First-principles data

Task: estimate the r2SCAN+rVV10 shifted to the HSE06 gap result for RbCeTeS in R3m, rhombohedral.
Answer: refractive index at 589 nm (across c) 2.35 and refractive index at 589 nm (along c) 2.21

Task: estimate the r2SCAN+rVV10 result for C18H10F4 in P-1, triclinic.
Answer: hole mass (along a) 1.1 m_e and hole mass (at 7° from the normal to the ab plane) 15 m_e

Task: estimate the r²SCAN result for Sr2Pd3O8 in R-3m, rhombohedral.
Answer: electrons per atom (filled shells, Pd 4d) 7.9, band centre from the valence band top (filled shells, Pd 4d) -4.01 eV, electrons per atom (filled shells, O 2p) 4.9 and band centre from the valence band top (filled shells, O 2p) -3.08 eV

Task: estimate the r²SCAN result for Cr5Ge in C2/m.
Answer: largest atomic moment 2.80 μB, magnetisation 0.00 T and size of the spin polarisation at Fermi level 0.00 %

Task: estimate the HSE06 result for the point defect Y_{Ba} in Ba3Y2O6 in I4/mmm, tetragonal (2a position with (x, y, z) = (0, 0, 0)) (remark: further charges may be stable).
Answer: transition level above valence band (+1/0) 3.95 eV and transition level below conduction band (+1/0) 0.04 eV

Task: estimate the r2SCAN+U result for Pb2CrVO7F in P21, monoclinic.
Answer: density 5.90 g/cm³ and energy above competing phases 8 meV/atom

Q: What does Meep, on r2SCAN give for Ca11Cu4In9 in Cmmm, orthorhombic?
A: The wire-grid extinction ratio at 193 nm is 6.3 dB and the wire-grid transmittance at 193 nm is 21 %.

Q: What does LDA give for CrB-type niobium monoboride in Cmcm, orthorhombic (uniaxial [100] strain of +2%, laterally clamped)?
A: The theoretical band gap is 0.00 eV.
Measurements on unstrained NbB (B_f, Cmcm) find a band gap of 0 eV (a metal, no gap).

Q: What does r2SCAN+rVV10 with HSE06 band edges give for Ca3AsN(100) (Pnma) on a SrTiO3(110) (Pm-3m) substrate?
A: The valence offset (film less substrate) is 3.12 eV and the conduction offset (film less substrate) is 1.41 eV.

Task: estimate the GGA-PBEsol result for FeCo3Ga4 in P4/mmm, tetragonal.
Answer: lowest optical phonon at the zone centre (negative if imaginary) 100.4 cm⁻¹

Task: estimate the r2SCAN with HSE06 band edges result for Mg on Al's site in Cu2GaAlSe2S2 in C2 (in the growth that favours it most).
Answer: formation energy with Fermi level at valence band top (charge 0) 0.95 eV and formation energy with Fermi level at valence band top (charge -1) 1.05 eV

Q: What does HSE06 give for Zr5MoSi4 in P4/m, tetragonal?
A: The volume is 17.7 Å³ per atom.

Task: estimate the r2SCAN+D3(BJ) result for ZnSi in P21/m, monoclinic (remark: doubtful).
Answer: mean Fermi velocity 8.036 10⁵ m/s

Task: estimate the r²SCAN result for C15H13Cl4N3Zn in Imm2, orthorhombic.
Answer: r2SCAN gap without the coupling 2.39 eV

Q: What does HSE06+D3 give for COSe in R3m, rhombohedral (at p = 1 GPa) (remark: doubtful)?
A: The mean electron mass is 1.25 electron masses.

Q: What does r2SCAN+rVV10 shifted to the HSE06 gap give for TlAgInCl6 in C2, monoclinic?
A: The refractive index at long wavelengths is 2.31, the electronic permittivity is 5.32, the refractive index at 589 nm is 1.68, the birefringence at long wavelengths is 0.608, the birefringence at 589 nm is 0.407 and the onset of direct absorption at 1 per μm is 1.15 eV.